First-principles data

Formula, Space group, System, Theory, Result
CuFe3(PO4)4, Pm, -, r2SCAN+U, valence band effective density of states Nv at 300 K 5.3e+20 per cm³; valence-band separation Ev1 − Ev2 within the VBM spin channel 0.01 eV; energy spacing ΔE between the α- and β-spin valence-band tops 0.05 eV
quartz (silica), P3₂21, potassium interstitial next to a hafnium-for-silicon substitution, DFT-HSE06, pairing energy (isolated defects minus complex) for Hf_Si⁰ + Kᵢ⁺¹ → (Hf_Si–Kᵢ)⁺¹ 0.27 eV
MgZnSe2, P3m1, -, r2SCAN+rVV10, 298 K rms displacement ⟨u_c²⟩^(1/2) of magnesium atoms 0.121 Å; r.m.s. amplitude of thermal vibration of Mg transverse to the c-axis at T = 298 K 0.122 Å; 298 K rms displacement ⟨u_c²⟩^(1/2) of zinc atoms 0.120 Å; r.m.s. amplitude of thermal vibration of Zn transverse to the c-axis at T = 298 K 0.120 Å; 298 K rms displacement ⟨u_c²⟩^(1/2) of selenium atoms 0.106 Å; r.m.s. amplitude of thermal vibration of Se transverse to the c-axis at T = 298 K 0.109 Å
orthorhombic ordered TiRh₂Si₀.₅Ge₀.₅, Cmmm, -, DFT-r2SCAN, density 9.123 g/cc; average nearest-neighbor distance 2.650 Å; lattice parameter along the a axis 5.580 Å; lattice constant b 7.104 Å; c-axis lattice parameter 5.584 Å; average nearest-neighbor distance around Si (CN = 12) 2.694 Å
monoclinic GeSeS, P2₁/c, free holes, HSE06+SOC, Seebeck coefficient at 900 K and a carrier concentration of 1e+18 cm⁻³ 768 uV/K; Seebeck coefficient at 900 K and a carrier concentration of 1e+19 cm⁻³ 570 uV/K; Seebeck coefficient at 900 K and a carrier concentration of 1e+20 cm⁻³ 374 uV/K; Seebeck coefficient at 900 K and a carrier concentration of 1e+21 cm⁻³ 190 uV/K
tetragonal Fr₂PuO₅, P4/mmm, -, r2SCAN+rVV10, conduction-band density-of-states effective mass 26 m_0; Nc at 300 K 3.4e+21 per cm³; energy separation between the two lowest conduction bands 0.79 eV; hole effective mass mh* 2.7 m_0; density of states effective mass of holes 6.1 m_0; valence band effective density of states Nv at 300 K 3.8e+20 per cm³
tetragonal Ca₂ScRh₄Sb₃, P4̄m2, -, DFT-r2SCAN, minimum Rh–Sb interatomic distance 2.56 Å; minimum Sc–Rh interatomic distance 2.67 Å; minimum Ca–Sb interatomic distance 3.28 Å
rhombohedral TlRbSn₂O₃, R3̄m, using the CsRbSn₂O₃ cell parameters, DFT-HSE06, onset energy of strong light absorption (abs. coeff. 10/μm) 2.264 eV; reflectivity at 589 nm 23.66 %; 589 nm refractive index 2.893; imaginary refractive index (589 nm) 0.031; 193 nm refractive index 1.632; imaginary refractive index (193 nm) 0.970